DFT results

r2SCAN+D4 predicts that BiAuO₂ in C2/c has a unit cell volume of 297.3 Å³, a number of formula units Z of 4 and a volume per atom of 18.58 Å³.
MACE-MPA-0 (machine-learned potential) predicts that Sc₂TiRu₃Si₃ in Amm2 has a volume of the conventional unit cell (18 atoms) of 273.6 Å³.
PW91+SOC gives AuGa2 in Fm-3m a volume of the conventional unit cell of 238.0 Å³ and a number of formula units Z of 4.
DFT (PBEsol) gives trizinc diantimonide in Pn-3m a conventional cell volume (Z = 2) of 243.3 Å³.
r2SCAN meta-GGA predicts that Pd₅Cu₁₀Sn₃ in P4mm has a volume of the conventional unit cell (Z = 1) of 256.5 Å³.
DFT (PBEsol) gives In₄AlP₃Sb₂ in Imm2 a cell volume of 554.1 Å³, a number of formula units Z of 2 and a volume per atom of 27.71 Å³.
r2SCAN+D3(BJ) predicts that ZrTe2 in P63mc has a cell volume V of 188.9 Å³ and a number of formula units Z of 2.
SevenNet-l3i5 (machine-learned potential) gives GaAl3O6 in R-3 a cell volume (hexagonal axes) of 289.8 Å³ and a number of atoms in the cell of 30.
r2SCAN meta-GGA gives CsNbN₂ in Fd-3m a conventional cell volume (Z = 8) of 703.7 Å³.
rev-vdW-DF2 predicts that NbReTe4 in P-6m2 has a unit cell volume of 155.3 Å³ and a number of atoms in the cell of 6.
DFT (PBEsol) predicts that Sc₂In₂BN₅ in R3m has a cell volume V (hexagonal axes, Z = 3) of 317.1 Å³.
r2SCAN+D4 predicts that orthorhombic germanium monosulfide in Pnma has a volume of the unit cell (8 atoms) of 170.1 Å³ and a volume per atom of 21.26 Å³.
r2SCAN+rVV10 gives Tl₂Hg₂CdTe₄ in C2/c a unit cell volume of 1167 Å³ and a number of atoms in the cell of 36.
DFT (PBEsol) gives In₄AlP₂Sb₃ in Imm2 a unit-cell volume of 590.5 Å³ and a number of formula units Z of 2.
HSE06+D3 predicts that MgGeS₂ in P-3m1 has a unit cell volume of 214.9 Å³ and a number of formula units Z of 3.
r2SCAN meta-GGA gives Ba3SiSe5 in P63mc a conventional cell volume (Z = 2) of 636.8 Å³.
DFT (PBEsol) predicts that InGaSe₃ in Cc has a unit cell volume of 529.0 Å³ and a number of formula units Z of 4.
DFT-LDA predicts that CuZnO2 in P4mm has a conventional cell volume of 44.51 Å³, a number of formula units Z of 1 and a volume per atom of 11.13 Å³.
r2SCAN meta-GGA gives Pd5Zn in Cmmm a unit cell volume of 175.6 Å³ and a number of atoms in the cell of 12.
SevenNet-0 (machine-learned potential) predicts that Ti₃Co₃GeSi₂ in P-62m has a unit cell volume (Z = 1) of 119.8 Å³.
HSE06 hybrid DFT gives MnFePt2 in I-4m2 a cell volume V of 118.7 Å³ and a number of formula units Z of 2.
r2SCAN meta-GGA gives NaLa2RuO6 in P21/c a cell volume V of 265.8 Å³ and a number of formula units Z of 2.
PET-OMAD-S (machine-learned potential) predicts that TiCu in P3m1 has a cell volume of 55.81 Å³, a number of atoms in the cell of 4 and a volume per atom of 13.95 Å³.
r2SCAN meta-GGA predicts that LaYMg₂ in P4/mmm has a unit cell volume of 117.8 Å³ and a number of formula units Z of 1.
r2SCANh gives calcium gallate in Pna2₁ a unit cell volume of 725.2 Å³, a number of atoms in the cell of 56 and a volume per atom of 12.95 Å³.
DFT (PBEsol) gives CdPb₃Te₄ in Pm-3m a unit-cell volume of 254.8 Å³ and a number of formula units Z of 1.
MACE-MPA-0 (machine-learned potential) predicts that La₄AlGa₃O₁₂ in P-1 has a conventional cell volume of 238.7 Å³, a number of formula units Z of 1 and a volume per atom of 11.94 Å³.
DFT (PBEsol) gives Ta2PdAl3 in P63/mmc a unit-cell volume (Z = 2) of 182.8 Å³ and a volume per atom of 15.23 Å³.
SevenNet-0 (machine-learned potential) predicts that KPS in P21/m has a unit cell volume (Z = 2) of 174.8 Å³ and a volume per atom of 29.13 Å³.
HSE06+D3 predicts that indium(I) chloride in Cmcm has a unit cell volume (Z = 4) of 224.6 Å³ and a volume per atom of 28.07 Å³.
PET-OMAD-S+D3(BJ) (machine-learned potential) predicts that ZrPt2S2Se4 in Cm has a unit cell volume of 346.2 Å³, a number of formula units Z of 2 and a volume per atom of 19.23 Å³.
HSE06 hybrid DFT gives NbRuPt₂ in P4/mmm a volume of the unit cell of 59.69 Å³ and a number of formula units Z of 1.